PET-OMAD-S (machine-learned potential) gives CaAs2O6 (P-31m) a volume of 11.7 Å³/atom.